First-principles data

At the r2SCAN+rVV10 level, Na2W4O13 (I-4m2) shows a magnetic moment of 0.00 μB per formula unit.
According to vdW-DF-C09, Fe₇Pt (#47) (remark: another spin order may be lower) has a net magnetic moment of 17.78 μB/formula unit.
At the r2SCAN meta-GGA level, ScPd₂Pb (#225) shows a net moment of 0.00 μB/formula unit.
According to WC, Hf₃WFe₈ (#156) (remark: another spin order may be lower) has a total magnetic moment of 10.60 μB per formula unit.
At the r2SCAN meta-GGA level, La₄Cu₃Sb₈ (#121) shows a total magnetization per formula unit of 0.00 μB.
According to r2SCAN meta-GGA, Na₄P₂O₇ (#19) has a total spin moment of 0.00 μB per formula unit.
At the r2SCAN meta-GGA level, ZnV₂O₆ (#2) shows a net moment per formula unit of 0.00 μB.
At the optB86b-vdW level, Zr₂TiPd₂In₃ (#38) shows a net moment per formula unit of 0.32 μB.
At the r2SCAN meta-GGA level, Au₄Ni₃ (#139) shows a net magnetic moment of 1.32 μB/formula unit.
According to r2SCAN+rVV10, BiSc₂AlTe₅ (#194) (remark: the magnetic order is undecided) has a magnetic moment per formula unit of 0.00 μB.
At the HSE06 hybrid DFT level, Ti2IrCuGe2 (I-42d) shows a net moment of 0.00 μB/formula unit.
At the r2SCAN meta-GGA level, Os₃RhSi₄ (#229) (remark: the magnetic order is undecided) shows a total spin moment per formula unit of 0.00 μB.
At the r2SCAN+U level, Sr₂YCr₃O₈ (#123) shows a net moment of 3.4 μB/formula unit.
At the DFT (PBE) level, Cs2Cr3S4 (Fmm2) shows a total magnetization per formula unit of 0.00 μB.
At the MS0 level, MoAs₂ (#205) (remark: another spin order may be lower) shows a magnetic moment per formula unit of 2.16 μB.
At the r2SCAN+rVV10 level, BaHfBr6 (P63/m) shows a total magnetization per formula unit of 0.00 μB.
At the r2SCAN meta-GGA level, Cu₂MgSiSe₃S (#8) shows a total magnetic moment of 0.00 μB per formula unit.
At the r2SCAN meta-GGA level, Fe₇TaO₁₂ (#12) (remark: the magnetic order is undecided) shows a magnetic moment of 3.0 μB per formula unit.
According to r2SCAN meta-GGA, GaWO₄F (#15) has a magnetic moment of 0.00 μB per formula unit.
At the r2SCAN meta-GGA level, Cu13Co2 (C2/m) (remark: another spin order may be lower) shows a magnetic moment per formula unit of 3.67 μB.
At the r2SCAN meta-GGA level, ThMgAl₄₈Si₁₀ (#83) shows a magnetic moment per formula unit of 0.00 μB.
At the r2SCAN+rVV10 level, LuMg₂InTe₅ (#156) shows a total spin moment of 0.00 μB/formula unit.
According to r2SCAN+U, BaSrInWO6 (C2/c) has a magnetic moment of 0.00 μB/formula unit.
According to r2SCANh, HfVO4 (P2/c) (remark: the magnetic order is undecided) has a net moment per formula unit of 0.00 μB.